formula & method & result \\
\hline
HfB₁₂ (111) (Fm3̄m) on top of Mg₃Sb₂ (0001) (P3̄m1) & r2SCAN+rVV10 & minimum interfacial distance 2.36 Å \\
Fe (100) (Im3̄m) on top of Ag₂ZnSnS₄ (001) (I4̄2m) & r2SCAN+rVV10 & minimum interfacial distance 2.36 Å; interface dipole barrier 0.12 eV \\
P6/mmm TaB2(10-12) on P-4m2 InGaSb2(001) [zincblende (100)] & r2SCAN+rVV10 & minimum interfacial distance 2.28 Å; interface dipole barrier 0.06 eV \\
Pm-3m ScPt3(100) on F-43m CdS(100), fit 2 & r2SCAN+rVV10 & minimum interfacial distance 2.47 Å; interface dipole barrier -1.84 eV \\
MoN (101̄0) (P6₃mc) on top of Cu₂ZnGeSe₄ (001) (I4̄2m) & r2SCAN+rVV10 & minimum interfacial distance 2.69 Å \\
SiO₂ (100) (P4₁2₁2) on top of ScAlO₃ (100) (Pnma) & r2SCAN+rVV10 & minimum interfacial distance 1.61 Å \\
SrN₆ (001) (Fddd) on top of Ba₂In₂O₅ (100) (Ima2) & r2SCAN+rVV10 & minimum interfacial distance 2.28 Å; interface dipole barrier 0.90 eV \\
Pd₄Se (100) (P4̄2₁c) on top of As₂Te₃ (001) (C2/m) & r2SCAN+rVV10 & minimum interfacial distance 2.39 Å; interface dipole barrier 0.46 eV \\
Nb (100) (Im3̄m) on top of AlGaN₂ (010) (Pmc2₁) [wurtzite (10-10)] & r2SCAN+rVV10 & minimum interfacial distance 2.16 Å; interface dipole barrier -0.21 eV \\
Pt₂Si (101) (I4/mmm) on top of CuBS₂ (110) (I4̄2d) & r2SCAN+rVV10 & minimum interfacial distance 2.21 Å; interface dipole barrier 0.12 eV \\
Im-3m Mo(111) on R-3m B(10-11), fit 2 & r2SCAN+rVV10 & minimum interfacial distance 2.12 Å; interface dipole barrier -0.307 eV \\
ScAl₃ (111) (Pm3̄m) on top of AgCoO₂ (0001) (P6₃/mmc) & r2SCAN+rVV10 & minimum interfacial distance 2.53 Å; interface dipole barrier 0.43 eV \\
TaSi₂ (101̄0) (P6₄22) on top of ZnS (110) (F4̄3m) & r2SCAN+rVV10 & minimum interfacial distance 2.36 Å; interface dipole barrier -0.983 eV \\
AlGaAs₂ (001) (P4̄m2) [zincblende (100)] on top of CuBr (100) (F4̄3m), fit 2 & r2SCAN+rVV10 & minimum distance across the interface 2.28 Å \\